We ran DFT-PBEsol on Mg4Sn3GeAs8 in P1 and found that its electron effective mass is 0.06 electron masses.
When AgTiF6 in P-1 (at 300 K) is calculated with DFT-r2SCAN, the median free path (heat carriers) is 5.4 nm, the median speed (heat carriers) is 2.4 km/s and the median lifetime (heat carriers) is 2.3 ps.
When orthorhombic Ag₂Br₃Rb in Cmcm is calculated with DFT-HSE06, the calculated band gap is 3.18 eV.
When tetragonal MnRh₂V in P4/mmm is calculated with DFT-r2SCAN, the magnetisation is 0.55 T and the spin polarisation at Fermi level is -7 %.
When TiCo4Ni in F-43m is calculated with rev-vdW-DF2, the magnetic moment is 0.86 μB per atom.
When rhombohedral O₉Ra₃Sc₄ in R-3m is calculated with DFT-r2SCAN, the mean Bader basin volume (Ra) is 25.6 Å³, the mean Bader basin volume (Sc) is 8.7 Å³ and the mean Bader basin volume (O) is 14.0 Å³.
We ran r2SCAN+rVV10 with HSE06 band edges on an oxygen-on-iodine substitution in triclinic ITaTe₄ in P-1 (chemical potentials set by the host's decomposition products) (remark: further charges may be stable) and found that its formation energy with Fermi level at valence band top (charge +1) is 4.05 eV and its formation energy with Fermi level at valence band top (charge -1) is 4.24 eV.
We ran DFT-r2SCAN on hexagonal CaPdZn in P-62m and found that its width of hyperbolic range is 0.00 eV and its mean interband ε2 from 800 to 2500 nm is 43.